DFT results

formula  space group  method  remark  result
As3O3S  R-3, #148  r2SCAN  -  total spin moment per formula unit 0.00 μB
Hf2CuSi3 (hafnium copper silicide)  Pmmn, #59  r2SCAN  -  total spin moment 0.00 μB/formula unit
CoPt2Cu3 intermetallic  Pmmm, #47  HSE06  another spin order may be lower  net moment per formula unit 2.65 μB
Cr2ZnGe  P63/mmc  r2SCAN  -  total spin moment 0.00 μB/formula unit
Cs2SiI6  Fm-3m, #225  r2SCAN+rVV10  -  total magnetization 0.00 μB per formula unit
Fe11O12 (iron oxide)  P-1, #2  r2SCAN+U  -  total magnetic moment per formula unit 0.00 μB
Gd4CoCd intermetallic  F-43m, #216  r2SCAN  -  net moment per formula unit 0.00 μB
antiperovskite Co3ZnC  -  WC  other calculations of this phase find no net moment  magnetic moment 1.02 μB/formula unit
ZnCrAsO6  P4_2nm, #102  r2SCAN+U  -  total magnetization 1.00 μB per formula unit
Fe3In intermetallic  P6_3/mmc, #194  r2SCAN  another spin order may be lower  magnetic moment 7.83 μB/formula unit
KSr2Ta3O9 (potassium strontium tantalum oxide)  P4/mmm, #123  r2SCAN  -  net magnetic moment 0.00 μB per formula unit
ZnO (zinc oxide)  -  HSE06  -  total magnetic moment per formula unit 0.00 μB
WF3  C2/m  HSE06+D3  -  net moment 0.00 μB/formula unit
LiH (lithium hydride)  Fm-3m, #225  r2SCAN  -  total magnetic moment 0.00 μB/formula unit
BaI2 (barium iodide)  P4/nmm, #129  vdW-DF-cx  -  net moment per formula unit 0.00 μB
Be2Al5Si2As9  C222, #21  HSE06  -  total spin moment per formula unit 0.00 μB
Ti4Cd3 intermetallic  I4/mmm, #139  PBEsol  -  magnetic moment per formula unit 0.00 μB
Ca5Al2P6 (calcium aluminum phosphide)  Pbam, #55  r2SCAN  -  magnetic moment 0.00 μB/formula unit
CrAs (chromium arsenide)  P6_3/mmc, #194  r2SCAN  -  magnetic moment per formula unit 0.00 μB
BaCoF4 (barium cobalt fluoride)  Cmc2_1, #36  PBE0  in its own antiferromagnetic order  total spin moment 0.00 μB per formula unit
ScCoPtSn intermetallic  F-43m, #216  r2SCAN  -  magnetic moment per formula unit 1.93 μB
Ba2BiRhO6 (barium bismuth rhodium oxide)  Fm-3m, #225  r2SCAN  -  total magnetization 1.93 μB per formula unit
NbCrGa  Amm2  r2SCAN  -  magnetic moment 0.00 μB/formula unit
Tm2InTe (thulium indium telluride)  Cmcm, #63  r2SCAN+rVV10  4f moments left out  net magnetic moment 0.00 μB per formula unit